| compound | symmetry | functional | result |
|---|---|---|---|
| RuAuZn2 | P4/mmm | r2SCAN+SOC | unit cell volume 56.93 Å³; number of atoms in the cell 4 |
| tetragonal RbTaN2 | I-42d, #122 | r2SCAN | unit cell volume 314.2 Å³; number of formula units Z 4; volume per atom 19.64 Å³ |